{"compound": "Y-Fe-Sn compound Y2FeSn2", "space_group": "C2/m, monoclinic", "method": "r2SCAN meta-GGA", "calculated Eg (with SOC) [eV]": 0.00}
{"compound": "ThCd2Sn", "space_group": "P4/mmm", "method": "r2SCAN meta-GGA", "calculated Eg (with SOC) [eV]": 0.00}
{"compound": "barium ruthenium gold phosphide BaRuAuP", "space_group": "P4/nmm, tetragonal", "method": "HSE06 hybrid DFT", "calculated Eg (with SOC) [eV]": 0.00}
{"compound": "tungsten aluminum silicide WAlSi", "space_group": "P3212, trigonal", "method": "r2SCAN meta-GGA", "calculated Eg (with SOC) [eV]": 0.00}
{"compound": "potassium bismuth oxide K2BiO3", "space_group": "C2/m, monoclinic", "method": "HSE06 hybrid DFT", "calculated Eg (with SOC) [eV]": 0.00}
{"compound": "lanthanum nickel gold germanide LaNiAuGe2", "space_group": "I-4m2, tetragonal", "method": "r2SCAN meta-GGA", "calculated Eg (with SOC) [eV]": 0.00}
{"compound": "Ca-Pt-Ga compound Ca3Pt3Ga", "space_group": "Cmcm, orthorhombic", "method": "r2SCAN meta-GGA", "calculated Eg (with SOC) [eV]": 0.00}
{"compound": "Zn0.255Cd0.745S", "space_group": "F-43m", "system": "random alloy", "method": "HSE06 hybrid DFT", "calculated Eg (with SOC) [eV]": 2.30, "calculated bandgap bowing coefficient b [eV]": 0.58}
{"compound": "ScTiPt2", "space_group": "Pmma", "method": "r2SCAN meta-GGA", "calculated Eg (with SOC) [eV]": 0.00}
{"compound": "lanthanum nickel bismuth antimonide La2Ni4BiSb3", "space_group": "P-4m2, tetragonal", "method": "HSE06 hybrid DFT", "calculated Eg (with SOC) [eV]": 0.00}
{"compound": "ordered Bi2Hf0.125Zr0.875O5", "space_group": "Cm, monoclinic", "method": "r2SCANh", "calculated Eg (with SOC) [eV]": 2.10, "mass per unit volume [g/cc]": 9.38, "formation energy with respect to competing phases [meV/atom]": 63}
{"compound": "MgWxMo1−xO4 (x = 0.35)", "space_group": "P2/c, monoclinic", "system": "random alloy", "method": "HSE06 hybrid DFT", "calculated Eg (with SOC) [eV]": 4.11, "calculated minimum direct energy gap [eV]": 4.13, "calculated bandgap bowing coefficient b [eV]": 0.73}
{"compound": "SnSbP", "space_group": "Cm, monoclinic", "method": "HSE06 hybrid DFT", "calculated Eg (with SOC) [eV]": 0.00}
{"compound": "Sc-Pt-Al-Sn compound Sc3PtAl3Sn2", "space_group": "P-62m, hexagonal", "method": "r2SCAN meta-GGA", "calculated Eg (with SOC) [eV]": 0.00}
{"compound": "TiTe", "space_group": "P4/nmm", "method": "r2SCAN+rVV10", "calculated Eg (with SOC) [eV]": 0.00}
{"compound": "ordered VW0.5Mo0.5", "space_group": "Fm-3m, cubic", "method": "r2SCAN meta-GGA", "calculated Eg (with SOC) [eV]": 0.00}